Computed values

According to r²SCAN+rVV10, AlNi2SbZr2 (I-42d) has a cell volume (Z = 4) of 433.4 Å³.
At the r2SCAN level, BaFe3O9Sr2 (P-3m1) shows a cell volume (Z = 1) of 173.6 Å³.
At the MACE-MPA-0 (machine-learned potential) level, AlCu3 (Pmmn) shows a cell volume (Z = 2) of 99.58 Å³ and a volume per atom of 12.45 Å³.
According to PBE, Al2B6Co (R-3m) has a cell volume (hexagonal axes, 27 atoms) of 223.9 Å³.
According to PBE+D3(BJ), AlCl6Ga (C2) has a cell volume of 365.1 Å³ and a number of formula units Z of 2.
According to r2SCAN, KBa2P5O15 (Pc) has a cell volume of 685.9 Å³, a number of atoms in the cell of 46 and a volume per atom of 14.91 Å³.
At the r²SCAN+rVV10 level, BiPoSb (P3m1) shows a cell volume (9 atoms) of 310.6 Å³.
According to PET-OMAD-S (machine-learned potential), Ag3Mg4NiSb4 (P-43m) has a cell volume (Z = 1) of 256.7 Å³.
At the PBEsol level, tolovkite (IrSbS) (P213) shows a cell volume (Z = 4) of 218.6 Å³.
At the HSE06 level, In3PdZn4 (P4/mmm) shows a cell volume (8 atoms) of 153.0 Å³ and a volume per atom of 19.13 Å³.
At the r2SCAN level, O4SbW (Pnc2) (remark: doubtful: two programs disagree under PBEsol) shows a cell volume of 182.5 Å³ and a number of formula units Z of 2.
According to r2SCAN, AuMnZr6 (Cmmm) has a cell volume of 328.2 Å³, a number of formula units Z of 2 and a volume per atom of 20.51 Å³.
According to r2SCAN, YO(OH) (Pmn21) has a cell volume of 86.64 Å³, a number of atoms in the cell of 8 and a volume per atom of 10.83 Å³.
At the r²SCAN+rVV10 level, BiCuK2 (Cmcm) shows a cell volume of 530.1 Å³, a number of formula units Z of 4 and a volume per atom of 33.13 Å³.
At the PBEsol level, AsO6Pb2V (Amm2) shows a cell volume of 307.5 Å³ and a number of formula units Z of 2.
At the MACE-MPA-0 (machine-learned potential) level, HfPd4Zn5 (P4/mmm) shows a cell volume of 151.8 Å³ and a number of atoms in the cell of 10.